DFT results

formula	symmetry	case	functional	remark	result	lab value
Pd5Ag2Te	I4mm	neutral silver vacancy (V_Ag), 32-atom cell, μi = μi(pure element)	HSE06	doubtful: it includes the strain energy of another functional's geometry	defect formation energy 0.87 eV	-
CdZn2AsI3	Pm	-	r2SCAN+rVV10 shifted to the HSE06 gap	-	principal refractive index at 589 nm (axis close to the bc-plane normal) 2.52; n (E ∥ b, λ = 589 nm) 2.56; principal refractive index at 589 nm (axis inclined 8° to c) 2.59	-
CaLa3Ir8	R3m	-	r2SCAN	-	modulus of elasticity in shear 59.1 GPa; elastic modulus (E) 160 GPa; Poisson's coefficient ν 0.36; density ρ 14.7 g/cm^3; K 184 GPa; Ranganathan–Ostoja-Starzewski anisotropy index 0.21	-
C24H20AlCl4P	I-4	-	r2SCAN+rVV10	-	elastic constant C16 -0.7 GPa	-
zirconium trichloride	C2/m	absolute temperature 300 K	r2SCAN+rVV10	-	grain-interior phonon thermal conductivity parallel to a at 100 nm grain size 2.0 W m-1 K-1; lattice thermal conductivity along the b axis within a single 100 nm grain 2.4 W m-1 K-1; intragranular κ_lat along the c axis (grain size 100 nm) 0.66 W m-1 K-1	-
NbMo2O6	Pc	-	r2SCAN+U	-	formation energy from the elements -2.40 eV per atom	-
4Hb-TaSe2	P63/mmc	-	r2SCAN+rVV10	-	N(EF) including spin-orbit coupling 0.47 per eV per atom	-
Mn2NSe	I-42d	-	r2SCAN	-	density ρ 5.11 g/cm^3; energy above the convex hull of competing phases 178 meV per atom; E_coh 4.03 eV per atom; N(EF) 0.34 per eV per atom	-
Mg2Sn9O13	C2/m	-	r2SCAN	-	elastic constant C44 38.1 GPa; elastic constant C55 47.2 GPa; elastic constant C66 28.7 GPa; elastic constant C15 -36.5 GPa; elastic constant C25 -8.2 GPa; elastic constant C35 -13.7 GPa	-
R-3m CdCl2(0001)/Cmcm InPO4(010) interface	-	-	r2SCAN+rVV10	-	interface separation energy 0.340 J m⁻²; smallest cross-interface atomic separation 2.23 Å; dipole potential step across the interface 0.0705 eV	-
La3MnAlSe7	P63	-	r2SCAN+rVV10	-	largest magnetic moment from the spin density integrated over an atomic sphere 4.32 Bohr magnetons; mean spin splitting ⟨ΔEs⟩ of the filled bands (topmost 1 eV) 0.029 eV; mean spin-splitting energy over the first 1 eV of the unoccupied bands 0.007 eV; energy of the most stable non-altermagnetic spin configuration with respect to the most stable altermagnetic one 0.1 meV per magnetic atom	-
spinel Er2MgSe4	-	interstitial hydrogen atom (H_i)	HSE06	4f levels left out	E(+1/−1) - E_VBM 1.44 eV; E_CBM - E(+1/−1) 0.74 eV	-
Cs3Pr3NpS8	R-3m	-	r2SCAN+rVV10	-	average Bader volume of Cs 37.5 Å³; average Bader volume of Pr 20.2 Å³; average Bader volume of Np 19.3 Å³; average Bader volume of S 34.5 Å³	-
tin monoxide	Pca2_1	-	r2SCAN+rVV10	-	modulus of elasticity in shear 17.4 GPa; elastic modulus (E) 40.3 GPa; Poisson's coefficient ν 0.16; density ρ 5.88 g/cm^3; K 19.4 GPa; Ranganathan–Ostoja-Starzewski anisotropy index 1.2	SnO (P4/nmm): density 6.45 g/cm³ (given as specific gravity), bulk modulus 35 GPa
P-62m TaN(10-10) on Fd-3m MgAl2O4(111)	-	-	r2SCAN+rVV10	-	smallest cross-interface atomic separation 1.90 Å	-
Zr3Fe2Co	Cmmm	-	r2SCAN+SOC	-	magnetic anisotropy constant K 0.18 MJ/m³; magnetocrystalline anisotropy energy 0.036 meV per magnetic atom; magnetic anisotropy field HK 2.1 T; magnetic hardness parameter √(K/(μ₀M_s²)) 2.18; theoretical maximum energy product 9 kJ/m³; spin magnetization 0.22 T	-
Sc6AlGaO	P42/mmc	-	PBEsol	-	polycrystalline longitudinal sound velocity 6.325 km s⁻¹; transverse acoustic velocity vT in polycrystalline form 3.655 km s⁻¹; θD from elastic constants 458.3 K	-
Mg2VO3	P-3m1	-	r2SCAN+U with independent particles and r2SCAN+U's gap, at 589 nm	-	double refraction at 589 nm (if that is longer than the direct-gap wavelength) 0.141; index of refraction at λ = 589 nm (if hν is below the direct bandgap) 2.02	-
schneiderhöhnite (Fe4As5O13)	-	-	HSE06	-	optical dielectric constant 4.18; index of refraction 2.04; double refraction 0.148; R (below Eg) 0.118; electronic polarizability 37.0 Å³ per formula unit	-
BaTm2O4	Pnma	absolute temperature 600 K	r2SCAN	-	median mean free path of heat-carrying phonons 19 nm; median velocity of the phonons responsible for heat conduction 2.5 km s⁻¹; thermal-conductivity-weighted median phonon lifetime 6.8 ps	-
La2CCl	R-3m	-	r2SCAN	-	magnetic moment per atom 0.00 Bohr magnetons per atom	-
Rb2K3IrO6	C2/m	-	r2SCAN	-	modulus of elasticity in shear 18.2 GPa; elastic modulus (E) 46.8 GPa; Poisson's coefficient ν 0.29; density ρ 4.47 g/cm^3; K 35.6 GPa; Ranganathan–Ostoja-Starzewski anisotropy index 2.0	-
KNiUTe3	Cmcm	-	HSE06	-	calculated Eg^dir 1.15 eV	-
La3Au2Ge4	C2/m	-	r2SCAN	-	elastic constant C46 -6.5 GPa	-